| Formula | Symmetry | Theory | Square of the largest thickness-shear coupling factor k [%] | Maximum e31,f [C/m2] | Energy-harvesting figure of merit FOM_max [GPa] |
|---|---|---|---|---|---|
| delta-GaSe | P63mc | r²SCAN+rVV10 and r²SCAN | 0.0 | 0.01 | 0 |
| defect chalcopyrite MgGa₂Se₄ | - | r²SCAN+rVV10 and r²SCAN | 1.1 | 0.19 | 0.46 |
| Mn₃TeO₈ | No. 1 | r²SCAN+U and HSE06 | 2.5 | 0.80 | 5.3 |
| Ho2Be2SiO7 | P-421m | DFT-r2SCAN | 3.4 | 0.63 | 4.1 |
| MnHfSnO₆ | No. 102 | r²SCAN+U and HSE06 | 0.1 | 0.16 | 0.17 |
| Al₂CS | No. 122 | DFT-r2SCAN | 0.1 | 0.15 | 0.3 |
| Cu2CdSiS4 | I-42m | DFT-r2SCAN | 2.7 | 0.32 | 1.2 |
| SrGa₂As₂O₇ | No. 155 | DFT-r2SCAN | 0.5 | 0.20 | 0.41 |
| CrP₂O₇ | No. 4 | r²SCAN+U and HSE06 | 1.9 | 0.42 | 2.4 |
| IrNb₃(PO₄)₆ | No. 146 | DFT-r2SCAN | 0.5 | 0.17 | 0.29 |
| Zn(NH3)CO3 | Pna21 | r²SCAN+rVV10 and r²SCAN | 6.0 | 0.21 | 1.1 |